First-principles data

formula	space group	theory	result
In₃NAs₂	No. 44	DFT-r2SCAN	unit-cell volume 281.4 Å³; number of atoms in the cell 12
In₂MoO₆	No. 121	DFT-r2SCAN	unit cell volume (18 atoms) 232.8 Å³; volume per atom 12.93 Å³
InAsS₃Se	No. 1	DFT-r2SCAN	unit cell volume (6 atoms) 164.2 Å³
Cu₁₀SnGe	No. 12	DFT-HSE06	cell volume V 313.1 Å³; number of formula units Z 2
ZrNbSi₂As₂	No. 99	MS-PBEl	volume of the conventional unit cell 101.8 Å³; number of formula units Z 1
Cu₂ZnGeTe₄	No. 121	vdW-DF2	cell volume (Z = 2) 498.4 Å³; volume per atom 31.15 Å³
Bi₂O₂Se	No. 71	r²SCAN+D4	unit cell volume (Z = 2) 224.0 Å³
Pb2HfTiO6	Amm2	SevenNet-0 (machine-learned potential)	volume of the conventional unit cell (20 atoms) 278.9 Å³
AlZr₂Ti₂TaN₆	No. 12	DFT-r2SCAN	unit-cell volume 248.2 Å³; number of atoms in the cell 24
ZnSnO2	P4mm	MACE-MPA-0+D3(BJ) (machine-learned potential)	unit cell volume (4 atoms) 66.00 Å³
BeZnSeTe	Pmm2	DFT-PBEsol	unit-cell volume 88.52 Å³; number of atoms in the cell 4
ClO₂F₇	No. 5	r²SCAN+rVV10	conventional cell volume (20 atoms) 274.6 Å³
La₃WO₆(BO₃)	No. 173	DFT-r2SCAN	cell volume (28 atoms) 380.0 Å³
Sr₂Sn₃O₈	No. 12	rigid-ion Morse (force field)	unit cell volume (Z = 2) 394.7 Å³
Y₂Ge₂O₇	No. 12	DFT-PBEsol	unit cell volume (22 atoms) 308.1 Å³
Tb4Ir7Ge6	Im-3m	DFT-r2SCAN	cell volume V (34 atoms) 586.2 Å³